At the DFT-r2SCAN level, CaAu2O4 [I41/a] shows a ⟨V_Bader⟩(Ca) of 11.8 Å3, a ⟨V_Bader⟩(Au) of 15.4 Å3 and a ⟨V_Bader⟩(O) of 12.1 Å3.

At the r2SCAN+rVV10 level, Ag2SiTeS4 [P1] shows a ⟨V_Bader⟩(Ag) of 19.9 Å3, a ⟨V_Bader⟩(Si) of 5.8 Å3, a ⟨V_Bader⟩(Te) of 26.2 Å3 and a ⟨V_Bader⟩(S) of 25.5 Å3.

According to DFT-r2SCAN, Sc2HfCu4Si4 [#71] has a Fermi-level DOS projected onto Sc 3d orbitals (per eV per Sc atom) of 0.44, a Fermi-level DOS projected onto Hf 5d orbitals (per eV per Hf atom) of 0.68, a Fermi-level DOS projected onto Cu 3d orbitals (per eV per Cu atom) of 0.076 and a Fermi-level DOS projected onto Si 3p orbitals (per eV per Si atom) of 0.15.

According to the RPA on a reaction (on r2SCAN's orbitals), TlGaSe2 (thallium gallium selenide) [#140] has a RPA reaction energy for release of solid Se of 1.38 eV per Se atom.

According to DFT-HSE06, neutral B at an interstitial site (B(i)) in Ca2Au3Zn4Sn [#115] (30-atom cell, from the pure elements) (remark: doubtful: it includes the strain energy of another functional's geometry) has a formation enthalpy of 2.44 eV.

According to B1WC, CdZn3Se3Te [P3m1] (+1.5% uniaxial strain along [11-20]) has a calculated Eg of 0.63 eV.

At the r2SCAN with HSE06 band edges level, interstitial H in Mg2C3 [Pnnm] shows a ZPL energy for hole capture by the 0 charge state of 1.44 eV, a Franck–Condon relaxation energy on hole trapping by the 0 charge state of 1.14 eV, a ⟨ħω⟩ (h⁺ capture, initial q = 0) of 92 meV, a lower bound on the HR factor for hole capture at charge 0 of 12.4 and a classical activation energy for non-radiative capture of a hole by the defect with charge 0 of 0.02 eV.

According to r2SCAN with HSE06 band edges, O vacancy in BaMoO4 [P21/m] (site 2e at 0.8 0.25 0.79) (remark: further charges may be stable) has a full width at half maximum of the emission band at room temperature for hole capture at charge +1 of 0.67 eV.

According to DFT-r2SCAN, ordered Mo0.25W0.75N2 [#187] has a volume of 9.5 Å³ per atom.

According to r2SCAN+rVV10, Cu (100) grown on ErAs (100) has a work of separation per unit area of 1.96 J/m2, a shortest distance across the interface of 2.52 Å and a CPD of 0.529 eV.

According to DFT-r2SCAN, Fe3Pt5 [#15] has a Fermi-level DOS projected onto Fe 3d orbitals (per eV per Fe atom) of 0.58 and a Fermi-level DOS projected onto Pt 5d orbitals (per eV per Pt atom) of 0.30.

According to r2SCAN's bands fitted to HSE06's (with spin-orbit coupling), chalcopyrite CuGaSe2 [I-42d] (temperature: 300, bands: hse06, carriers: electrons, doping: 19) has an input bandgap (HSE06+SOC) of 1.31 eV.

According to DFT-r2SCAN, La6CoRhIr2 [#146] has a (ρλ)_max (worst transport axis) of 36.6 ×10⁻¹⁶ Ω m².

At the DFT-r2SCAN level, Cu2HgSnS4 [#31] shows a G of 25.0 GPa, a Young's modulus of 67.0 GPa, a Poisson's ratio ν of 0.34, a density of 5.59 g/cc, an incompressibility K of 70.1 GPa and a universal anisotropy of 0.33. As measured, Cu2HgSnS4 (tetragonal, I-42m) has a density of 5.56 g/cm³ (experimental density).

At the DFT-r2SCAN level, Sc3CoAl5 [Amm2] shows an average interband dielectric loss factor ε″ over the 800–2500 nm band of 32.

According to BEEF-vdW, Nb3VSe10 [#6] (+2% biaxial strain in the (001) plane, other dimensions held) (remark: doubtful: the gap is so narrow that the bands may be crossed or inverted) has a calculated direct band gap of 0.132 eV.

According to r2SCAN+rVV10, La5Sb3Br [#193] has a Vzz(Sb) of 5.46 ×10²¹ V/m², an antimony electric field gradient (EFG) asymmetry parameter of 0.17, an absolute value of the nuclear quadrupole coupling constant of antimony of 71.7 MHz, a highest nuclear quadrupole resonance frequency of antimony of 21.4 MHz, a Vzz(Br) of -5.38 ×10²¹ V/m² and a bromine electric field gradient (EFG) asymmetry parameter of 0.00.

According to r2SCAN with spin–orbit coupling, CB electrons in BaCaAs2O7 [#2] has a Seebeck coefficient at 900 K and a carrier concentration of 1e+18 cm⁻³ of -550 μV/K, a Seebeck coefficient at 900 K and a carrier concentration of 1e+19 cm⁻³ of -354 μV/K and a Seebeck coefficient at 900 K and a carrier concentration of 1e+20 cm⁻³ of -170 μV/K.

According to DFT-r2SCAN, ZrTiSnC [#186] has a Fermi-level DOS projected onto Zr 4d orbitals (per eV per Zr atom) of 0.57, a Fermi-level DOS projected onto Ti 3d orbitals (per eV per Ti atom) of 0.75, a Fermi-level DOS projected onto Sn 5s orbitals (per eV per Sn atom) of 0.020, a Fermi-level DOS projected onto Sn 5p orbitals (per eV per Sn atom) of 0.22 and a Fermi-level DOS projected onto C 2p orbitals (per eV per C atom) of 0.057.

According to DFT-r2SCAN, La2CSe [#166] has a Vzz(Se) of 1.53 ×10²¹ V/m² and a selenium electric field gradient (EFG) asymmetry parameter of 0.00.

At the r2SCAN+rVV10 level, melt-quenched amorphous In21.8Zn15.1Sn5O58 (remark: a learned potential made the glass) shows a harmonic vibrational heat capacity per unit mass at 100 K of 0.182 J/(g K), a harmonic vibrational heat capacity per unit mass at 150 K of 0.262 J/(g K), a harmonic vibrational heat capacity per unit mass at 200 K of 0.322 J/(g K), a harmonic vibrational heat capacity per unit mass at 250 K of 0.365 J/(g K), a harmonic vibrational heat capacity per unit mass at room temperature of 0.396 J/(g K) and a harmonic vibrational heat capacity per unit mass at 400 K of 0.433 J/(g K).

At the PBE0 level, ordered KCaAs0.25P0.75 [#2] shows a calculated Eg of 2.91 eV.

At the r2SCAN+U level, Co2O3F [#64] shows a heat of formation of -1.18 eV/atom.

According to DFT-r2SCAN, YIr2CuB [#123] has an elastic stiffness constant C11 of 413 GPa, an elastic stiffness constant C12 of 135 GPa, an elastic stiffness constant C13 of 90.8 GPa, an elastic stiffness constant C33 of 323 GPa, an elastic stiffness constant C44 of 19.7 GPa and an elastic stiffness constant C66 of 103 GPa.